Calculated properties

According to r2SCAN+rVV10, In2GaAlSe6 in C2/c has an electron effective mass at 16° from the normal to the bc plane of 0.29 m_e, an electron effective mass at 16° from the c axis of 0.31 m_e and an electron effective mass me* along the b direction of 0.34 m_e.
At the r2SCAN+U level, Sr₂Ca₂Mn₃FeO₁₂ in Pm shows a Sr-4d N(EF) per eV per Sr atom of 0.002, a Ca-3d N(EF) per eV per Ca atom of 0.002, a Mn-3d N(EF) per eV per Mn atom of 0.027, a Fe-3d N(EF) per eV per Fe atom of 0.15 and an O-2p N(EF) per eV per O atom of 0.073.
According to HISS, Sc₂ZrPd in P4/mmm has a DOS within ~0.2 eV of EF of 0.800 states/eV per atom and an average band velocity magnitude at EF of 3.472 10⁵ m/s.
According to r²SCAN, YSc₃Ag₄ in P4/mmm has an optical reflectivity R at 450 nm of 36 %, an optical reflectivity R at 550 nm of 37 %, an optical reflectivity R at 633 nm of 46 % and an optical reflectivity R at 650 nm of 49 %.
According to r2SCAN+U, Ba₂LaNpO₆ in P2₁/c has a Np spin moment magnitude (with SOC) of 1.71 μB.
At the r²SCAN level, V₂Ni₃ in Cmcm shows an atomic volume of 11.5 Å³/atom.
According to r2SCAN+U, Rb₄PbNp₃O₁₂ in Im3̄m has a ΔE_hull of 0.0 meV atom⁻¹ and a density of 7.26 g/cm³.
At the PET-MAD-S 1.6 (machine-learned potential) level, CsAlSi in P6̄m2 shows a frequency of the lowest Γ-point optical mode (negative values denote imaginary frequencies) of 77.37 cm⁻¹.
At the r2SCAN with HSE06 band edges level, an oxygen vacancy in HfSnSi₂O₇ in C2 (site 4c at 0.14 0.19 0.26) shows a zero-phonon line (ZPL) for hole capture at q = +1 of 2.17 eV, a relaxation energy for hole capture in charge state +1 of 1.86 eV, a mean phonon energy ħω for hole capture at q = +1 of 41 meV, a lower bound on the Huang–Rhys factor S for hole capture in charge state +1 of 45.6 and a classical barrier height Eb for nonradiative h⁺ capture at q = +1 of 0.01 eV.
At the r²SCAN level, ScRu₂GaC in Cmcm shows a plasma energy of 3.58 eV, an rms electron group velocity at EF of 4.08 ×10⁵ m/s, a figure of merit ρ0λ of 16.3 ×10⁻¹⁶ Ω m², a ħω_p,min of 3.46 eV, a largest principal plasma frequency of 3.74 eV and a ρλ product along the best axis of 15.5 ×10⁻¹⁶ Ω m².
At the r²SCAN level, YPdBi in P63mc shows a solar-weighted absorptance of an optically thick sample of 54 %, a visible transmittance T_vis at a film thickness of 10 nm of 22 %, a width of the photon-energy range with hyperbolic dispersion of 0.00 eV and an absorptive part ε2 of the interband dielectric function averaged from 800 to 2500 nm of 15.
At the r²SCAN level, Cu₃Ag in Imma shows an enthalpy of formation of 0.09 eV atom⁻¹.
At the r2SCAN+rVV10 level, K2Ag2NpSe4 in C2/m shows a ΔE_hull of 0.0 meV atom⁻¹, an energy of cohesion of 3.83 eV atom⁻¹, a density of 5.94 g/cm³ and a ΔEf with SOC of -1.164 eV atom⁻¹.
At the r²SCAN level, BaAu₂In₂ in I4/mmm shows a number of electrons in occupied 5p states per Ba atom of 6.0, a DOS-weighted average of E − EF over occupied Ba 5p states of -13.71 eV, a number of electrons in occupied 5d states per Au atom of 9.7, a DOS-weighted average of E − EF over occupied Au 5d states of -4.64 eV, a number of electrons in occupied 5s states per In atom of 1.4 and a DOS-weighted average of E − EF over occupied In 5s states of -5.33 eV.
At the r²SCAN level, Y₅Ag₄Au in P4/mmm shows a bulk modulus K of 76 GPa.
According to r2SCAN+rVV10, K₂NaIBr₆ in P1̄ has a conduction-band density-of-states effective mass of 4.4 m_e, an effective conduction band density of states (300 K) of 2.3e+20 per cm³, an energy of the next conduction band above the lowest one of 0.07 eV, a mh of 6.0 m_e, a mdh* of 11 m_e and a valence-band effective DOS at 300 K of 8.8e+20 per cm³.
At the r2SCAN + SOC level, ScMnSb2 in P4/nmm shows an orbital contribution to the Sc magnetic moment with spins oriented along the a axis of -0.002 μB.
According to r²SCAN, La₂ZnGa in P4/mmm has an electric field gradient (EFG) Vzz at lanthanum nuclei of 4.04 ×10²¹ V/m², a ηQ(La) of 0.60, a magnitude of the La quadrupole coupling constant of 20.1 MHz, a highest La NQR frequency of 4.15 MHz, an electric field gradient (EFG) Vzz at zinc nuclei of -0.53 ×10²¹ V/m² and a ηQ(Zn) of 0.00.
At the GGA-PBEsol level, SbAlPAs in I41md shows a DOS within ~0.2 eV of EF of 0.329 states/eV per atom.
At the r2SCAN+DMFT at 600 K with a fixed double counting level, Mn₃AlC in Pm3̄m (double counting: fixed, bands: r2scan, kelvin: 600) shows a relative DMFT spectral weight of the magnetic ions at the poorer gap edge (taken as 0 for no gap or a gap set by a wide band) of 0.00 %.
According to r2SCAN+U, SrTiF₅ in C2/c has an electron effective mass at 7° from the c axis of 27 m_e.
At the r²SCAN level, FeRh₃Ir₄ in C2/m shows a maximum ρλ over the transport axes of 13.2 ×10⁻¹⁶ Ω m².
According to M06-SX, MgIn₂SnN₄ in I4̄2m has a calculated band gap Eg of 1.63 eV.
At the r²SCAN level, Ca₂PtCu₃Ge₄ in P4̄m2 shows a nearest-neighbour Cu–Ge distance of 2.38 Å, a nearest-neighbour Pt–Ge distance of 2.49 Å and a nearest-neighbour Ca–Ge distance of 3.19 Å.
According to r²SCAN, the (101) surface plane of SrNiSn₃ in I4mm (Sn-terminated, with Ni beneath) has a work function of 4.55 eV.
According to r²SCAN, Y₄GaS₃ in I4/mmm has an absorptive part ε2 of the interband dielectric function averaged from 800 to 2500 nm of 16.
At the r²SCAN level, D019 WIr₃ (at 600 K) (remark: metallic, and in good metals electrons carry most of the heat; by r2SCAN, their part is 41 W/(m K) at 300 K; the lattice part leaves out scattering by electrons, so may be too high) shows a lattice component of thermal conductivity (κl) of 11 W/m-K, a lattice thermal conductivity κ_pure of isotopically pure material of 11 W/m-K, a phonon thermal conductivity κph in grains of size 100 nm of 8.9 W/m-K, a lattice thermal diffusivity αL of 3.8 mm²/s, an isochoric heat capacity per unit volume of 2.84 MJ/(m³ K) and a heat-capacity-weighted anharmonic phonon linewidth as a percentage of frequency of 0.57.
According to r2SCAN+rVV10, La₄AgSe₂S in P2/m has an average QTAIM atomic volume of Ag of 34.7 Å3, an average QTAIM atomic volume of La of 23.8 Å3, an average QTAIM atomic volume of Se of 32.6 Å3 and an average QTAIM atomic volume of S of 29.3 Å3.
According to r²SCAN, WMo2B2 in Cmmm has a total magnetic moment per atom of 0.00 Bohr magnetons per atom.
At the r²SCAN level, TiMnGe in P6̄2m shows a calculated band gap Eg of 0.00 eV.
According to HSE, an oxygen vacancy in ZnMo₂O₇ in P2₁ (site 2a at 0.25 0.79 0.41) (remark: From another starting structure this defect rearranged the whole cell, so a lower form exists, its energies are upper limits, and its levels may be wrong) has an E(+2/+1) - E_VBM of 2.80 eV, an E_CBM - E(+2/+1) of 2.05 eV, an E(+1/0) - E_VBM of 3.59 eV and an E_CBM - E(+1/0) of 1.27 eV.
According to r²SCAN, ScNi₅Zn₇ in Imm2 has a plasma energy of 4.49 eV, an rms electron group velocity at EF of 4.77 ×10⁵ m/s, a figure of merit ρ0λ of 12.6 ×10⁻¹⁶ Ω m², a ħω_p,min of 3.23 eV, a largest principal plasma frequency of 5.81 eV and a ρλ product along the best axis of 8.23 ×10⁻¹⁶ Ω m².